Simulation summary

Compound  Space group  measured  Method  Result
orthorhombic CdAs  Pbca, #61  density = 6.63 g/cm³ (orthorhombic)  r²SCAN  G 26.4 GPa; E-modulus 68.8 GPa; negative ratio of transverse to axial strain 0.30; density 6.49 g/cm³; B 58.3 GPa; A_U 0.22
rhombohedral CoNi2Cu2  R-3m, #166  -  PBEsol  G 89 GPa; E-modulus 233 GPa
cubic Cr4SiSe8  F-43m, #216  -  r²SCAN  G 29.9 GPa; E-modulus 76.1 GPa; negative ratio of transverse to axial strain 0.27; density 5.10 g/cm³; B 55.9 GPa; A_U 0.09
orthorhombic CaCr2O(PO4)2  Pnma, #62  -  r²SCAN+U  G 61 GPa; E-modulus 153 GPa
AgAlP2Se6  C2  -  r²SCAN+rVV10  G 17.0 GPa; E-modulus 43.2 GPa; negative ratio of transverse to axial strain 0.27; density 4.73 g/cm³; B 25.5 GPa; A_U 4.0
Ta4Nb5  P-3m1  -  r²SCAN  G 48.5 GPa; E-modulus 134 GPa; negative ratio of transverse to axial strain 0.38; density 12.2 g/cm³; B 189 GPa; A_U 0.16
ZrSeS  P21/m  -  r²SCAN+rVV10  G 24 GPa; E-modulus 58 GPa
monoclinic Zn8Sc3Ti10Ta3O40  Pm, #6  -  r²SCAN  G 64 GPa; E-modulus 172 GPa
orthorhombic Rh2Pt3Zn3  Pmmm, #47  -  r²SCAN  G 63 GPa; E-modulus 172 GPa
Mg2FeNbO6  R3  -  r²SCAN+U  G 84.0 GPa; E-modulus 217 GPa; negative ratio of transverse to axial strain 0.29; density 4.60 g/cm³; B 171 GPa; A_U 0.27
monoclinic InSeS  P2_1/c, #14  -  r²SCAN+rVV10  G 18.3 GPa; E-modulus 46.9 GPa; negative ratio of transverse to axial strain 0.28; density 4.84 g/cm³; B 34.6 GPa; A_U 0.42
tetragonal NiPtHfO6  P4_2nm, #102  -  r²SCAN+U  G 74.3 GPa; E-modulus 194 GPa; negative ratio of transverse to axial strain 0.31; density 8.68 g/cm³; B 167 GPa; A_U 1.9
Ba2Pt3Ga5  Ibam  -  r²SCAN  G 32 GPa; E-modulus 84 GPa
tetragonal La4YSb5  I4/m, #87  -  r²SCAN+rVV10  G 34.1 GPa; E-modulus 85.7 GPa; negative ratio of transverse to axial strain 0.26; density 6.16 g/cm³; B 58.6 GPa; A_U 1.5
rhombohedral Li3Ag2F4  R-3m, #166  -  r²SCAN  G 36 GPa; E-modulus 94 GPa
Fe4OF7  Cmc21  -  r²SCAN+U  G 35.2 GPa; E-modulus 95.6 GPa; negative ratio of transverse to axial strain 0.36; density 4.29 g/cm³; B 111 GPa; A_U 2.8
orthorhombic AgAsS  Pnma, #62  -  r²SCAN  G 13.1 GPa; E-modulus 36.4 GPa; negative ratio of transverse to axial strain 0.39; density 5.08 g/cm³; B 51.9 GPa; A_U 2.4
orthorhombic europium(II) tetraborate  Pmn2_1, #31  -  r²SCAN  G 131 GPa; E-modulus 309 GPa; negative ratio of transverse to axial strain 0.18; density 5.07 g/cm³; B 163 GPa; A_U 0.05
triclinic trivanadium pentoxide  P-1, #2  V3O5 (Magnéli phase, P2/c): density = 4.76 g/cm³; V3O5 (phase not stated): bulk modulus = 269 GPa (single crystal, isothermal, linear P-V fit to 5.5 GPa, static compression)  r²SCAN+U  G 92.3 GPa; E-modulus 242 GPa; negative ratio of transverse to axial strain 0.31; density 4.69 g/cm³; B 210 GPa; A_U 0.24
rhombohedral Ni4AlSi3  R3, #146  -  r²SCAN  G 77 GPa; E-modulus 204 GPa
trigonal ordered Ge0.5Si0.5  P3_112, #151  -  r²SCAN  G 48 GPa; E-modulus 119 GPa
Ba6IrIn2  P21/c  -  r²SCAN  G 7.4 GPa; E-modulus 19.2 GPa; negative ratio of transverse to axial strain 0.29; density 4.91 g/cm³; B 14.9 GPa; A_U 0.79
monoclinic Pd4Pt3Zn2  C2/m, #12  -  r²SCAN  G 56.9 GPa; E-modulus 156 GPa; negative ratio of transverse to axial strain 0.37; density 14.4 g/cm³; B 198 GPa; A_U 1.0
orthorhombic LaYRhCu  Amm2, #38  -  r²SCAN  G 20.3 GPa; E-modulus 55.7 GPa; negative ratio of transverse to axial strain 0.37; density 7.17 g/cm³; B 72.2 GPa; A_U 0.71
La2AgZn4Ge3  P-4m2  -  r²SCAN  G 41.8 GPa; E-modulus 107 GPa; negative ratio of transverse to axial strain 0.28; density 7.27 g/cm³; B 83.0 GPa; A_U 0.10
tetragonal CuCd2InSe4  I-42m, #121  -  r²SCAN+rVV10  G 18 GPa; E-modulus 49 GPa
monoclinic Ag2HgSiTe3Se  Cm, #8  -  r²SCAN+rVV10  G 11 GPa; E-modulus 31 GPa
monoclinic Y2MgZn4  C2/m, #12  -  r²SCAN  G 39.1 GPa; E-modulus 98.6 GPa; negative ratio of transverse to axial strain 0.26; density 5.53 g/cm³; B 68.3 GPa; A_U 0.60
tetragonal ScNiIrGa  I-4m2, #119  -  r²SCAN  G 65.3 GPa; E-modulus 174 GPa; negative ratio of transverse to axial strain 0.33; density 10.5 g/cm³; B 174 GPa; A_U 1.3
monoclinic BaMgSnTe3  P2_1/m, #11  -  r²SCAN+rVV10  G 14.6 GPa; E-modulus 35.6 GPa; negative ratio of transverse to axial strain 0.22; density 4.99 g/cm³; B 17.4 GPa; A_U 2.5
rhombohedral LaZnAsSe  R-3m, #166  -  r²SCAN+rVV10  G 18.2 GPa; E-modulus 46.9 GPa; negative ratio of transverse to axial strain 0.28; density 5.61 g/cm³; B 32.2 GPa; A_U 1.5
monoclinic ordered ZnSiAs1.5P0.5  C2, #5  -  r²SCAN  G 51.3 GPa; E-modulus 127 GPa; negative ratio of transverse to axial strain 0.24; density 4.42 g/cm³; B 80.9 GPa; A_U 0.49